Computed values

LaCo2GaC [#63] was studied in r2SCAN, where its principal EFG component Vzz at the C site equals -2.76 ×10²¹ V/m² and its quadrupole asymmetry parameter for carbon equals 0.26.
BaCaPd4Sn2 [#187] was studied in r2SCAN, where its principal EFG component Vzz at the Ba site equals -16.2 ×10²¹ V/m², its quadrupole asymmetry parameter for barium equals 0.00, its magnitude of e²qQ/h at the Ba site equals 92.5 MHz, its highest nuclear quadrupole resonance frequency of barium equals 46.2 MHz, its principal EFG component Vzz at the Ca site equals -2.56 ×10²¹ V/m² and its quadrupole asymmetry parameter for calcium equals 0.00.
Cs3NaTi2Cl9 [#12] was studied in r²SCAN+U+rVV10, where its principal EFG component Vzz at the Na site equals -0.09 ×10²¹ V/m², its quadrupole asymmetry parameter for sodium equals 0.08, its magnitude of e²qQ/h at the Na site equals 0.236 MHz, its highest nuclear quadrupole resonance frequency of sodium equals 0.118 MHz, its principal EFG component Vzz at the Ti site equals 5.04 ×10²¹ V/m² and its quadrupole asymmetry parameter for titanium equals 0.90.
Within r2SCAN, EuFe2B6 [#71] is found to have a principal EFG component Vzz at the Eu site of 6.96 ×10²¹ V/m², a quadrupole asymmetry parameter for europium of 0.27, a magnitude of e²qQ/h at the Eu site of 152 MHz, a highest nuclear quadrupole resonance frequency of europium of 44.9 MHz, a principal EFG component Vzz at the Fe site of -6.49 ×10²¹ V/m² and a quadrupole asymmetry parameter for iron of 0.41.